First-principles data

According to HSE, MgPt3O6 (Cmmm) has a bulk modulus calculated with the HSE06 hybrid functional of 222.1 GPa, a G<sub>HSE06</sub> of 88 GPa and an E (HSE06) of 233 GPa.
According to r²SCAN+rVV10 with HSE06 band edges, H in an interstitial position in BiSb<sub>7</sub>Te<sub>12</sub> (No. 12) (at the chemical potential limit most favorable to the defect) has an E<sub>form</sub> (E<sub>F</sub> at midgap) of 1.75 eV.
According to r²SCAN, LaNbO<sub>4</sub> (No. 36) has an average partial charge on lanthanum by Bader partitioning of 2.23 e, an average partial charge on niobium by Bader partitioning of 2.86 e and an average partial charge on oxygen by Bader partitioning of -1.27 e.
At the HISS+SOC level, WIrCu (P4/nmm) (on the lattice of RuIrCu) shows a computed energy gap of 0.00 eV.
At the HSE06 + spin-orbit coupling level, conduction electrons in hexagonal perovskite Ba<sub>3</sub>MgSb<sub>2</sub>O<sub>9</sub> shows a (PF/τ)_max (300 K) of 2.6 ×10¹⁰ W/(m K² s), a (PF/τ)_max (600 K) of 7.4 ×10¹⁰ W/(m K² s) and a (PF/τ)_max (900 K) of 12 ×10¹⁰ W/(m K² s).
At the r²SCAN + spin-orbit coupling level, FrRb<sub>4</sub>Au<sub>5</sub> (No. 123) shows an E<sub>g</sub> (r2SCAN+SOC) of 0.63 eV.
At the r²SCAN level, Sc<sub>3</sub>MgRu<sub>4</sub> (No. 166) shows an optical reflectivity R at 450 nm of 41 %, an optical reflectivity R at 550 nm of 30 %, an optical reflectivity R at 633 nm of 62 % and an optical reflectivity R at 650 nm of 67 %.
According to r²SCAN, Sc<sub>2</sub>IrAuGa<sub>4</sub> (No. 38) has a plasma frequency ω<sub>p</sub> of 3.89 eV, an RMS Fermi velocity of 5.24 ×10⁵ m/s, a product of resistivity and mean free path of 18.2 ×10⁻¹⁶ Ω m², a lowest plasma frequency ω<sub>p</sub> of 3.02 eV, a largest principal value of ω<sub>p</sub> of 4.82 eV and a ρ × λ (best axis) of 12.2 ×10⁻¹⁶ Ω m².
According to rVV10, BiSbS<sub>2</sub>F<sub>2</sub> (No. 31) has an electron effective mass of 0.50 m_0.
According to r²SCAN+D3(BJ), ordered GaTe<sub>0.25</sub>S<sub>0.75</sub> (No. 156) (ε<sub>biax</sub> = -2.25% in the (0001) plane) has a lowest optical phonon frequency at Γ (imaginary shown as negative) of 20.18 1/cm.
At the GGA-PBEsol level, SmTeF (No. 129) shows a magnetic moment per atom of 1.76 μB/atom.
According to PET-OMat-S (machine-learned potential), Sc<sub>3</sub>AuAl<sub>2</sub> (No. 123) has an average volume per atom of 19.5 A^3/atom.